{"compound": "Si6O7Cl10", "space_group": "P21/m", "method": "r2SCAN+rVV10 shifted to the HSE06 gap", "absorption threshold for vertical transitions at α = 1 μm⁻¹ [eV]": 7.61, "computed E_onset − Eg [eV]": 0.54, "absorption threshold for vertical transitions at α = 10 μm⁻¹ [eV]": 8.44, "linear absorption coefficient (direct transitions, 589 nm) [per μm]": 0.00, "ideal solar cell efficiency for a 0.5 μm thick absorber with direct absorption only [%]": 0.0}
{"compound": "CsKCdF4", "space_group": "I4mm", "method": "r2SCAN shifted to the HSE06 gap", "absorption threshold for vertical transitions at α = 1 μm⁻¹ [eV]": 6.98, "computed E_onset − Eg [eV]": 0.97, "absorption threshold for vertical transitions at α = 10 μm⁻¹ [eV]": 7.52, "linear absorption coefficient (direct transitions, 589 nm) [per μm]": 0.00, "ideal solar cell efficiency for a 0.5 μm thick absorber with direct absorption only [%]": 0.0}
{"compound": "KBiIn2Cl6", "space_group": "R3", "method": "r2SCAN+rVV10 shifted to the HSE06 gap", "absorption threshold for vertical transitions at α = 1 μm⁻¹ [eV]": 3.65, "computed E_onset − Eg [eV]": 0.17, "absorption threshold for vertical transitions at α = 10 μm⁻¹ [eV]": 4.32, "linear absorption coefficient (direct transitions, 589 nm) [per μm]": 0.00, "ideal solar cell efficiency for a 0.5 μm thick absorber with direct absorption only [%]": 0.8}
{"compound": "RbNdW2O8", "space_group": "C2/c", "method": "r2SCAN shifted to the HSE06 gap", "remark": "4f levels left out", "absorption threshold for vertical transitions at α = 1 μm⁻¹ [eV]": 5.39, "computed E_onset − Eg [eV]": 0.09, "absorption threshold for vertical transitions at α = 10 μm⁻¹ [eV]": 5.52, "linear absorption coefficient (direct transitions, 589 nm) [per μm]": 0.00, "ideal solar cell efficiency for a 0.5 μm thick absorber with direct absorption only [%]": 0.0}